Task: estimate the r²SCAN+rVV10 and r²SCAN result for HgCd3S4 in Pmn21.
Answer: strongest infrared line wavenumber 217 cm^-1, highest infrared intensity among the vibrational modes 804 km/mol, ΣI_IR 2372 km/mol and ωLO,max 300 cm^-1

Q: What does r2SCAN give for ScNbMn4 in R3m?
A: The ρ × λ (worst axis) is 16.9 ×10⁻¹⁶ Ω m² and the spin polarization P of the electric current is 49 %.

Q: What does r²SCAN+rVV10 give for Cs4PdP2S8 in P-1?
A: The formation energy per atom is -1.04 eV/atom.

Task: estimate the r2SCAN result for NiAs-type scandium monotelluride ((10-10) plane strained biaxially by -0.5%).
Answer: near-Fermi-level density of states (DOS, window half-width ≈ 0.2 eV) 0.774 states/eV per atom, strain energy per atom 0.572 meV/atom and mean in-plane stress σ∥ (positive = tensile) -0.595 GPa

Q: What does r2SCAN give for Co2SnPb3 in Fmm2?
A: The near-Fermi-level density of states (DOS, window half-width ≈ 0.4 eV) is 0.752 states/eV per atom and the largest normal-mode wavenumber at the simulation cell's Brillouin-zone center is 165.7 cm^-1.

Q: What does PBEsol give for CrZr2NbN4 in I-4m2 (spins alternating (110) planes)?
A: The near-Fermi-level density of states (DOS, window half-width ≈ 0.4 eV) is 0.516 states/eV per atom, the highest spin magnetic moment among all atomic sites is 2.472 μ_B and the total energy with respect to the ferromagnetically initialized calculation is 185.4 meV per Cr atom.

Q: What does r2SCAN give for PdInGa in Pnma?
A: The magnitude of e²qQ/h at the In site is 82.7 MHz, the frequency of the uppermost In NQR line is 13.2 MHz, the Vzz(Ga) is -2.02 ×10²¹ V/m², the Ga-site field-gradient asymmetry parameter is 0.29, the magnitude of e²qQ/h at the Ga site is 8.35 MHz and the frequency of the uppermost Ga NQR line is 4.23 MHz.

Task: estimate the r²SCAN+rVV10 result for BiIn2Se4 in P4/nnc.
Answer: energy above the hull (EAH) 0.0 meV/atom, atomisation energy per atom 3.26 eV/atom, mass density 6.00 g/cm3 and ΔHf (incl. SOC) -0.567 eV/atom

Task: estimate the r²SCAN+rVV10 result for Ta3TeI4Br3 in P3m1.
Answer: energy above the hull (EAH) 0.0 meV/atom, atomisation energy per atom 4.17 eV/atom, mass density 7.12 g/cm3 and ΔHf (incl. SOC) -0.727 eV/atom

Q: What does r²SCAN+U give for YTi(PO4)2 in C2?
A: The net spin moment is 0.08 μB per atom.

Q: What does r²SCAN+U give for CoCr2GeO6 in R3?
A: The Vzz(Co) is 10.3 ×10²¹ V/m², the Co-site field-gradient asymmetry parameter is 0.00, the magnitude of e²qQ/h at the Co site is 105 MHz, the frequency of the uppermost Co NQR line is 22.4 MHz, the Vzz(Ge) is 2.06 ×10²¹ V/m² and the Ge-site field-gradient asymmetry parameter is 0.00.

Task: estimate the r2SCAN result for Cu3Cr4S8 in R3m.
Answer: site-resolved magnetic moment (Cu) -0.10 μ_B